{"compound": "NaAu4Ga2", "space_group": "P21/c", "method": "Meep, on r2SCAN", "wire-grid polarizer extinction ratio at 193 nm [dB]": 12.1, "WGP transmission T (λ = 193 nm) [%]": 24}
{"compound": "La2Mn3IrSi4", "space_group": "P-4m2", "method": "Meep, on r2SCAN", "wire-grid polarizer extinction ratio at 193 nm [dB]": 22.7, "WGP transmission T (λ = 193 nm) [%]": 30}